Calculated properties

Sr2Bi in I4/mmm by HSE06 + SOC → a-axis electrical conductivity per relaxation time σ/τ of the undoped material at 300 K 10 ×10¹⁸ per Ω m s, a-axis electrical conductivity per relaxation time σ/τ of the undoped material at 600 K 17 ×10¹⁸ per Ω m s, a-axis electrical conductivity per relaxation time σ/τ of the undoped material at 900 K 22 ×10¹⁸ per Ω m s, undoped electrical conductivity over relaxation time along the c axis at 300 K 1.4 ×10¹⁸ per Ω m s, undoped electrical conductivity over relaxation time along the c axis at 600 K 1.8 ×10¹⁸ per Ω m s, undoped electrical conductivity over relaxation time along the c axis at 900 K 2.2 ×10¹⁸ per Ω m s
P4/nmm LaCuOS(001)/Pm-3m TlBr(100) by r²SCAN+rVV10 → W_sep 0.724 J/m^2, shortest nearest-neighbor distance across the interface 2.58 Å, interface dipole (ID) 1.04 eV